Computed values

With PBEsol, we obtain for hexagonal BiPtBa in #187 an energy of formation of -0.74 eV/atom.
Calculations on monoclinic Lu2YbTe4 in #8 with r²SCAN+rVV10 yield an energy of formation of -1.60 eV/atom.
With PBEsol, we obtain for hexagonal Be2Pd3Sr in #191 an energy of formation of -0.61 eV/atom.
With r²SCAN, we obtain for trigonal B2NP in #156 an energy of formation of -0.32 eV/atom.
With r²SCAN+rVV10, we obtain for orthorhombic InCsSiO4 in #33 an energy of formation of -2.41 eV/atom.
Calculations on PdP4S5 in P42/mnm with r²SCAN yield an energy of formation of -0.29 eV/atom.
With r²SCAN+U, we obtain for tetragonal FeCsO2 in #92 an energy of formation of -1.78 eV/atom.
With r²SCAN+rVV10, we obtain for tetragonal In3Cs2 in #139 an energy of formation of -0.31 eV/atom.
Calculations on trigonal CuPdAuIn in #156 with SevenNet-0 (machine-learned potential) yield an energy of formation of -0.09 eV/atom.
Calculations on tetragonal ordered Cd0.5Zn0.5S in #115 with PET-OMAD-S (machine-learned potential) yield an energy of formation of -0.72 eV/atom.
Calculations on trigonal ordered Mg0.5Hg0.5Se in #156 with PET-OMat-S (machine-learned potential) yield an energy of formation of -0.71 eV/atom.
With r²SCAN, we obtain for orthorhombic Ni2Th2La in #65 (nonmagnetic calculation) an energy of formation of -0.26 eV/atom.